Within r2SCAN+rVV10, Ni2LaSbO6 (C2/m, No. 12) is found to have a magnetic moment per formula unit of 0.00 μB.
NiCoAu2Ca2P4 (C222, No. 21) was studied in HISS (remark: doubtful: the cell isn't fully relaxed; another spin order may be lower), where its magnetic moment equals 1.80 μB per formula unit.
PbOsSc2 (P4/mmm, No. 123) was studied in DFT-r2SCAN, where its net magnetic moment equals 0.00 μB/formula unit.
Within r2SCAN+U+rVV10, Na2HgMnBr6 (R3) is found to have a magnetic moment per formula unit of 0.00 μB.
Co2TiScSi2 (P2_1/m, No. 11) was studied in DFT-r2SCAN, where its net moment per formula unit equals 0.03 μB.
perovskite-type rubidium niobate (Amm2, No. 38) was studied in DFT-r2SCAN, where its net magnetic moment equals 0.00 μB per formula unit.
K2CoC2O6 (P2_1, No. 4) was studied in r2SCAN+rVV10, where its total spin moment equals 0.00 μB/formula unit.
Within DFT-PBE, In2Ni4MnSc (R-3m, No. 166) (remark: another spin order may be lower) is found to have a net moment per formula unit of 4.23 μB.
Within rev-vdW-DF2, rock-salt cadmium telluride is found to have a total magnetization of 0.00 μB per formula unit.
CoRu7 (Pmmm, No. 47) was studied in DFT-r2SCAN (remark: another spin order may be lower), where its magnetic moment equals 2.05 μB per formula unit.
Within DFT-r2SCAN, FeCo2Ni3Pt3 (Pmmm) is found to have a magnetic moment of 11.09 μB per formula unit.
Fe2Ba2OSe2F2 (I4/mmm, No. 139) was studied in DFT-r2SCAN, where its total magnetic moment equals 0.00 μB per formula unit.